We ran r2SCAN meta-GGA on an oxygen–hafnium divacancy in hafnon (HfSiO<sub>4</sub>) (remark: v_Hf–v_O(-4) may not be converged) and found that its transition level above valence band (-3/-4) is 4.00 eV.

We ran r2SCAN with HSE06 band edges on N on the S site in SrCa<sub>5</sub>S<sub>6</sub> in C2/m, No. 12 (crystallographic position 8j, x/a = 0.24, y/b = 0.33, z/c = 0.75) and found that its transition level above valence band (+2/0) is 0.74 eV, its transition level below conduction band (+2/0) is 2.69 eV, its transition level above valence band (0/-1) is 1.44 eV and its transition level below conduction band (0/-1) is 1.99 eV.

When Br on C's site in C in Fd-3m is calculated with DD-RSH-CAM, the transition level above valence band (+3/+2) is 0.62 eV, the transition level below conduction band (+3/+2) is 4.96 eV, the transition level above valence band (+2/+1) is 1.78 eV, the transition level below conduction band (+2/+1) is 3.79 eV, the transition level above valence band (+1/0) is 3.21 eV and the transition level below conduction band (+1/0) is 2.37 eV.

When K on the Ba site in Ba<sub>4</sub>In<sub>2</sub>Te<sub>2</sub>Se<sub>5</sub> in P4/mbm, No. 127 (site multiplicity 4, Wyckoff letter e, coordinates 0 0 0.29) is calculated with DD-RSH-CAM (remark: further charges may be stable), the transition level above valence band (0/-1) is 0.45 eV and the transition level below conduction band (0/-1) is 2.62 eV.

When Li on the Sr site in Sr<sub>4</sub>RhTaO<sub>8</sub> in Cmmm, No. 65 (crystallographic position 4j, x/a = 0, y/b = 0.15, z/c = 0.5) is calculated with HSE06 hybrid DFT (remark: further charges may be stable), the transition level above valence band (0/-1) is 0.61 eV and the transition level below conduction band (0/-1) is 2.88 eV.

We ran DD-RSH-CAM on Li on the Zn site in ilmenite-type ZnSnO<sub>3</sub> in R-3, No. 148 (remark: further charges may be stable) and found that its transition level above valence band (0/-1) is 1.86 eV and its transition level below conduction band (0/-1) is 2.78 eV.

We ran r2SCAN with HSE06 band edges on a Ca vacancy in CaSc<sub>2</sub>S<sub>4</sub> in Pnma, No. 62 (remark: further charges may be stable) and found that its transition level above valence band (+2/0) is 0.06 eV, its transition level below conduction band (+2/0) is 2.21 eV, its transition level above valence band (0/-2) is 0.43 eV and its transition level below conduction band (0/-2) is 1.84 eV.

We ran r2SCAN with HSE06 band edges on O on the S site in ternary skutterudite Ge<sub>3</sub>Ir<sub>2</sub>S<sub>3</sub> (site (0.03, 0.19, 0.83), multiplicity 18, Wyckoff letter f) and found that its transition level above valence band (0/-1) is 1.25 eV, its transition level below conduction band (0/-1) is 0.34 eV, its transition level above valence band (-1/-2) is 1.40 eV and its transition level below conduction band (-1/-2) is 0.19 eV.

We ran r2SCAN with HSE06 band edges on N on the O site in BaZnO<sub>2</sub> in P3<sub>1</sub>21, No. 152 and found that its transition level above valence band (0/-1) is 2.21 eV and its transition level below conduction band (0/-1) is 1.73 eV.

When Fe on Sn's site in MgSnSb2 in I-42d is calculated with r2SCAN+rVV10 with HSE06 band edges, the transition level above valence band (0/-1) is 0.14 eV, the transition level below conduction band (0/-1) is 0.88 eV, the transition level above valence band (-1/-2) is 0.93 eV and the transition level below conduction band (-1/-2) is 0.10 eV.

When a complex of an Al vacancy and N on the O site in α-Al<sub>2</sub>O<sub>3</sub> is calculated with PBE0 (remark: N_O–v_Al(+2) can rearrange into a lower defect; N_O–v_Al can rearrange into a lower defect), the transition level above valence band (+4/+2) is 1.53 eV.

We ran HSE06 hybrid DFT on a complex of Sc on the Ga site and C on the Ga site in wurtzite GaN and found that its transition level above valence band (+2/+1) is 0.42 eV, its transition level below conduction band (+2/+1) is 2.78 eV, its transition level above valence band (+1/0) is 3.13 eV and its transition level below conduction band (+1/0) is 0.07 eV.

We ran HSE06 hybrid DFT on N on the Se site in ZnBe<sub>3</sub>Se<sub>4</sub> in P-43m, No. 215 and found that its transition level above valence band (0/-1) is 0.19 eV and its transition level below conduction band (0/-1) is 3.37 eV.

We ran HSE06 hybrid DFT on Si on the N site in β-SrCN<sub>2</sub> (remark: further charges may be stable) and found that its transition level above valence band (+3/+1) is 1.64 eV, its transition level below conduction band (+3/+1) is 2.74 eV, its transition level above valence band (+1/0) is 1.92 eV, its transition level below conduction band (+1/0) is 2.46 eV, its transition level above valence band (0/-1) is 2.62 eV and its transition level below conduction band (0/-1) is 1.76 eV.

We ran HSE06 hybrid DFT on Nd on the Ag site in α-AgGaO<sub>2</sub> (remark: further charges may be stable; 4f levels left out) and found that its transition level above valence band (+2/+1) is 1.84 eV, its transition level below conduction band (+2/+1) is 0.18 eV, its transition level above valence band (+1/0) is 1.98 eV and its transition level below conduction band (+1/0) is 0.04 eV.

When a native vanadium interstitial in wolframite-type InVO<sub>4</sub> in P2/c, No. 13 is calculated with r2SCAN with HSE06 band edges (remark: further charges may be stable), the transition level above valence band (+5/+4) is 1.76 eV, the transition level above valence band (+4/+3) is 1.91 eV and the transition level above valence band (+3/+2) is 2.14 eV.